Simulation summary

r2SCAN gives trigonal Ac₃As₄Ba₂ (P3̄m1, No. 164) a total magnetic moment per formula unit of 0.00 μB. r2SCAN gives tetragonal BO₄V (I4₁/amd, No. 141) a magnetic moment of 0.00 μB/formula unit. r2SCAN+rVV10 gives rhombohedral As₄Hf₃La (R3̄m, No. 166) a magnetic moment of 0.00 μB/formula unit. r2SCAN predicts that hexagonal B₆N₆Zn (P6̄2m, No. 189) has a net magnetic moment of 0.00 μB/formula unit.